Simulation summary

| Crystal | Space group | System | Functional | Result |
|---|---|---|---|---|
| C2NbZr | R3m, #160 | - | TM | N(E) within ~0.2 eV of EF 0.534 states/eV per atom; mean carrier speed at the Fermi energy 2.873 10⁵ m/s |
| Ta3Te8W | P-6m2, #187 | - | r²SCAN+rVV10 | average volume per atom 27.2 A^3/atom |
| NiFeTeO6 | P42nm | - | r²SCAN+U | square root of the per-axis mean-square displacement (MSD) of Ni at 298 K 0.058 angstrom; square root of the per-axis mean-square displacement (MSD) of Fe at 298 K 0.064 angstrom; square root of the per-axis mean-square displacement (MSD) of Te at 298 K 0.053 angstrom; square root of the per-axis mean-square displacement (MSD) of O at 298 K 0.076 angstrom |
| CaGe2LaPd4 | P-6m2, #187 | - | r2SCAN | interband imaginary permittivity ε″ at 0.5 eV 31; interband imaginary permittivity ε″ at 0.75 eV 25; interband imaginary permittivity ε″ at 1 eV 20; interband imaginary permittivity ε″ at 1.25 eV 10; interband imaginary permittivity ε″ at 1.5 eV 7.4; interband imaginary permittivity ε″ at 2 eV 6.1 |
| In2SSe | Cm, #8 | - | MACE-MPA-0+D3(BJ) (machine-learned potential) | average volume per atom 24.9 A^3/atom |
| BeF6GdTl | P2_1/m, #11 | - | r2SCAN | mh* along a 2.1 m₀; m*h,b 2.3 m₀; effective hole mass along the ab-plane normal 37 m₀ |
| AgZnScCl6 | P-31c | - | r²SCAN with spin–orbit coupling | spin splitting of the valence band 0.00 meV; linear spin-splitting coefficient for holes 0.00 eV Å; conduction-band spin splitting Δc 0.00 meV; spin-splitting coefficient α for conduction electrons 0.00 eV Å |
| CrCuMnO4 (110) surface | Imma, #74 | MnCrO2 termination above 2 O and, on the other side, Cu termination above 2 O | r2SCAN | mean E_surf 1.20 J/m2; mean direction-averaged surface stress (tensile positive) -0.8 N/m |
| CuK2O8Se2 | P-1, #2 | - | r2SCAN | magnetic moment per atom 0.08 μ_B/atom |
| melilite-type Ba2Ge2O7Zn | - | point defect Al_Ge | r²SCAN with HSE06 band edges | number of unpaired electrons per defect of charge +1 0.00; number of unpaired electrons per defect of charge 0 1; number of unpaired electrons per defect of charge -1 0.00 |
| HLi4N | I4_1/a, #88 | - | r2SCAN | Li–H nearest-neighbor distance 1.93 angstrom; Li–N nearest-neighbor distance 2.01 angstrom |
| BCu2S3 | Cc, #9 | - | r2SCAN | shear modulus 43.0 GPa; E-modulus 114 GPa; Poisson ratio 0.32; ρ 4.28 g/cc; bulk modulus of elasticity 105 GPa; A^U 0.84 |
| GeO5Y2 | P2_1/c, #14 | at 300 K | r2SCAN | frequency at which the normalised accumulated lattice thermal conductivity for 100 nm crystallites reaches 50% 73 cm⁻¹; frequency at which the normalised accumulated lattice thermal conductivity for 100 nm crystallites reaches 90% 200 cm⁻¹ |
| In4Ga5 | I4/mmm | - | r2SCAN | worst-axis ρ0λ 8.82 ×10⁻¹⁶ Ω m² |
| Y2Pt8Sb | Amm2 | - | r2SCAN | formation energy from the elements -0.79 eV per atom |
| AgIn0.5Al0.5O2 | R-3m | random alloy | HSE06 | theoretical band gap Eg 2.17 eV |